Calculated properties

C$_{12}$H$_{16}$Br$_2$N$_2$Na$_2$O$_7$S$_2$ (C2), negative charge carriers (e⁻) by r2SCAN + SOC (remark: The electrons are so heavy that they may hop rather than move in bands, which the calculation assumes) → maximum S²σ/τ at 300 K 8.0 ×10¹⁰ W/(m K² s)
SnCaBa$_2$Se$_4$ (P2/m), hole carriers by r2SCAN + SOC → maximum S²σ/τ at 300 K 20 ×10¹⁰ W/(m K² s), maximum S²σ/τ at 600 K 38 ×10¹⁰ W/(m K² s), maximum S²σ/τ at 900 K 42 ×10¹⁰ W/(m K² s)
CsH2PO2 (Pnma), electrons by HSE06 + SOC → maximum S²σ/τ at 300 K 13 ×10¹⁰ W/(m K² s), maximum S²σ/τ at 600 K 31 ×10¹⁰ W/(m K² s), maximum S²σ/τ at 900 K 47 ×10¹⁰ W/(m K² s)
Bi4MgO8 (P-1), holes by HSE06 + SOC → maximum S²σ/τ at 300 K 13 ×10¹⁰ W/(m K² s), maximum S²σ/τ at 600 K 26 ×10¹⁰ W/(m K² s), maximum S²σ/τ at 900 K 32 ×10¹⁰ W/(m K² s)
VMgLiO$_4$ (Cmcm), hole carriers by r2SCAN + SOC → maximum power factor per unit relaxation time (PF/τ) for Seebeck magnitudes ≥ 100 μV/K at 300 K 12 ×10¹⁰ W/(m K² s)
double perovskite YNaCs$_2$Br$_6$, negative charge carriers (e⁻) by HSE06 + SOC → maximum S²σ/τ at 300 K 18 ×10¹⁰ W/(m K² s), maximum S²σ/τ at 600 K 31 ×10¹⁰ W/(m K² s), maximum S²σ/τ at 900 K 36 ×10¹⁰ W/(m K² s)
SnSr$_2$O$_2$Se$_2$ (C2/m), negative charge carriers (e⁻) by HSE06 + SOC → maximum S²σ/τ at 300 K 14 ×10¹⁰ W/(m K² s), maximum S²σ/τ at 600 K 37 ×10¹⁰ W/(m K² s), maximum S²σ/τ at 900 K 58 ×10¹⁰ W/(m K² s)
Sr$_3$SeS$_2$ (P$\bar{3}$m1), negative charge carriers (e⁻) by r2SCAN + SOC → maximum S²σ/τ at 300 K 10 ×10¹⁰ W/(m K² s), maximum S²σ/τ at 600 K 29 ×10¹⁰ W/(m K² s), maximum S²σ/τ at 900 K 52 ×10¹⁰ W/(m K² s)
SnPbTe$_2$ (P4/mmm), negative charge carriers (e⁻) by HSE06 + SOC → maximum S²σ/τ at 300 K 6.5 ×10¹⁰ W/(m K² s), maximum S²σ/τ at 600 K 29 ×10¹⁰ W/(m K² s), maximum S²σ/τ at 900 K 68 ×10¹⁰ W/(m K² s)
Cu$_2$YLaO$_2$S$_2$ (P4mm), hole carriers by HSE06 + SOC → maximum S²σ/τ at 300 K 12 ×10¹⁰ W/(m K² s), maximum S²σ/τ at 600 K 26 ×10¹⁰ W/(m K² s), maximum S²σ/τ at 900 K 40 ×10¹⁰ W/(m K² s)
GaInTeO$_6$ (P$\bar{3}$1c), hole carriers by r2SCAN + SOC (remark: The holes are so heavy that they may hop rather than move in bands, which the calculation assumes) → maximum S²σ/τ at 300 K 20 ×10¹⁰ W/(m K² s), maximum S²σ/τ at 600 K 29 ×10¹⁰ W/(m K² s)
CuAu-ordered In$_{0.5}$Al$_{0.5}$As, hole carriers by HSE06 + SOC → maximum S²σ/τ at 300 K 7.2 ×10¹⁰ W/(m K² s), maximum S²σ/τ at 600 K 27 ×10¹⁰ W/(m K² s), maximum S²σ/τ at 900 K 56 ×10¹⁰ W/(m K² s)
strontium hafnate (Cmcm), hole carriers by r2SCAN + SOC → maximum S²σ/τ at 300 K 22 ×10¹⁰ W/(m K² s), maximum S²σ/τ at 600 K 44 ×10¹⁰ W/(m K² s), maximum S²σ/τ at 900 K 53 ×10¹⁰ W/(m K² s)
titanite-type AlCaSiO$_4$F, negative charge carriers (e⁻) by r2SCAN + SOC → maximum S²σ/τ at 300 K 2.9 ×10¹⁰ W/(m K² s), maximum S²σ/τ at 600 K 8.1 ×10¹⁰ W/(m K² s), maximum S²σ/τ at 900 K 15 ×10¹⁰ W/(m K² s)
rubidium tetrachloroaurate (C2/c), negative charge carriers (e⁻) by r2SCAN + SOC (remark: The electrons are so heavy that they may hop rather than move in bands, which the calculation assumes) → maximum S²σ/τ at 300 K 14 ×10¹⁰ W/(m K² s), maximum S²σ/τ at 600 K 14 ×10¹⁰ W/(m K² s), maximum S²σ/τ at 900 K 11 ×10¹⁰ W/(m K² s)
aluminum antimonide (F$\bar{4}$3m), negative charge carriers (e⁻) by r2SCAN + SOC → maximum power factor per unit relaxation time (PF/τ) for Seebeck magnitudes ≥ 100 μV/K at 300 K 15 ×10¹⁰ W/(m K² s)
AgYSrSe$_3$ (Cmcm), negative charge carriers (e⁻) by HSE06 + SOC → maximum S²σ/τ at 300 K 4.2 ×10¹⁰ W/(m K² s), maximum S²σ/τ at 600 K 13 ×10¹⁰ W/(m K² s), maximum S²σ/τ at 900 K 24 ×10¹⁰ W/(m K² s)
hexagonal barium bromide, negative charge carriers (e⁻) by HSE06 + SOC → maximum S²σ/τ at 300 K 3.0 ×10¹⁰ W/(m K² s), maximum S²σ/τ at 600 K 8.5 ×10¹⁰ W/(m K² s), maximum S²σ/τ at 900 K 15 ×10¹⁰ W/(m K² s)
CaTiSi2O7 (C2), holes by r2SCAN + SOC → maximum S²σ/τ at 300 K 9.7 ×10¹⁰ W/(m K² s), maximum S²σ/τ at 600 K 18 ×10¹⁰ W/(m K² s), maximum S²σ/τ at 900 K 20 ×10¹⁰ W/(m K² s)
GaSc$_3$O$_6$ (R$\bar{3}$), negative charge carriers (e⁻) by HSE06 + SOC → maximum S²σ/τ at 300 K 15 ×10¹⁰ W/(m K² s), maximum S²σ/τ at 600 K 21 ×10¹⁰ W/(m K² s), maximum S²σ/τ at 900 K 25 ×10¹⁰ W/(m K² s)
MoN2 (P-6m2), holes by HSE06 + SOC → maximum power factor per unit relaxation time (PF/τ) for Seebeck magnitudes ≥ 100 μV/K at 300 K 2.7 ×10¹⁰ W/(m K² s), maximum power factor per unit relaxation time (PF/τ) for Seebeck magnitudes ≥ 100 μV/K at 600 K 12 ×10¹⁰ W/(m K² s), maximum power factor per unit relaxation time (PF/τ) for Seebeck magnitudes ≥ 100 μV/K at 900 K 24 ×10¹⁰ W/(m K² s)
In$_2$Zn$_2$S$_5$ (R3m), negative charge carriers (e⁻) by r2SCAN + SOC (remark: The undoped crystal's own electrons and holes change the coefficient by 10 μV/K or more up to 10¹⁸ per cm³ at 600 K and up to 10¹⁹ at 900 K, and the second set's often at heavier doping and lower temperature too. Those values hang on the gap, and on giving electrons and holes the same relaxation time. r2SCAN usually makes a gap too narrow. HSE06 gives these bands a gap of 0.85 eV) → maximum power factor per unit relaxation time (PF/τ) for Seebeck magnitudes ≥ 100 μV/K at 900 K 6.8 ×10¹⁰ W/(m K² s)
Cu2TiS3 (C2/m), holes by r2SCAN + SOC (remark: The undoped crystal's own electrons and holes change the coefficient by 10 μV/K or more up to 10¹⁹ per cm³ at 600 K and up to 10²⁰ at 900 K, and the second set's often at heavier doping and lower temperature too. Those values hang on the gap, and on giving electrons and holes the same relaxation time. r2SCAN usually makes a gap too narrow) → maximum S²σ/τ at 300 K 15 ×10¹⁰ W/(m K² s), maximum S²σ/τ at 600 K 33 ×10¹⁰ W/(m K² s), maximum S²σ/τ at 900 K 49 ×10¹⁰ W/(m K² s)
TlHP$_2$O$_7$ (P2$_1$/c), negative charge carriers (e⁻) by HSE06 + SOC → maximum S²σ/τ at 300 K 3.0 ×10¹⁰ W/(m K² s), maximum S²σ/τ at 600 K 8.3 ×10¹⁰ W/(m K² s), maximum S²σ/τ at 900 K 14 ×10¹⁰ W/(m K² s)
tetradymite Bi$_2$Te$_2$S, negative charge carriers (e⁻) by HSE06 + SOC → maximum S²σ/τ at 300 K 2.2 ×10¹⁰ W/(m K² s), maximum S²σ/τ at 600 K 6.8 ×10¹⁰ W/(m K² s)
Ba2SiTe4 (P21/m), electrons by r2SCAN + SOC → maximum S²σ/τ at 300 K 7.4 ×10¹⁰ W/(m K² s), maximum S²σ/τ at 600 K 13 ×10¹⁰ W/(m K² s), maximum S²σ/τ at 900 K 19 ×10¹⁰ W/(m K² s)
kesterite ZnAg$_2$GeS$_4$ (I$\bar{4}$), negative charge carriers (e⁻) by r2SCAN + SOC → maximum power factor per unit relaxation time (PF/τ) for Seebeck magnitudes ≥ 100 μV/K at 900 K 8.4 ×10¹⁰ W/(m K² s)
GaBa$_2$HP$_4$O$_{14}$ (P$\bar{1}$), hole carriers by r2SCAN + SOC → maximum S²σ/τ at 300 K 8.8 ×10¹⁰ W/(m K² s), maximum S²σ/τ at 600 K 10 ×10¹⁰ W/(m K² s), maximum S²σ/τ at 900 K 10 ×10¹⁰ W/(m K² s)
C$_6$H$_6$AgBF$_4$N$_4$ (Pc), negative charge carriers (e⁻) by HSE06 + SOC → maximum S²σ/τ at 300 K 12 ×10¹⁰ W/(m K² s), maximum S²σ/τ at 600 K 18 ×10¹⁰ W/(m K² s), maximum S²σ/τ at 900 K 20 ×10¹⁰ W/(m K² s)
molybdenum disulphide (P$\bar{6}$m2), hole carriers by r2SCAN + SOC → maximum power factor per unit relaxation time (PF/τ) for Seebeck magnitudes ≥ 100 μV/K at 600 K 13 ×10¹⁰ W/(m K² s)
Al$_2$Mg$_2$Te$_2$Se$_3$ (P$\bar{3}$m1), hole carriers by r2SCAN + SOC → maximum S²σ/τ at 300 K 6.1 ×10¹⁰ W/(m K² s), maximum S²σ/τ at 600 K 16 ×10¹⁰ W/(m K² s), maximum S²σ/τ at 900 K 25 ×10¹⁰ W/(m K² s)
SnIn$_2$ZnO$_6$ (R3), hole carriers by r2SCAN + SOC → maximum S²σ/τ at 300 K 22 ×10¹⁰ W/(m K² s), maximum S²σ/τ at 600 K 30 ×10¹⁰ W/(m K² s), maximum S²σ/τ at 900 K 32 ×10¹⁰ W/(m K² s)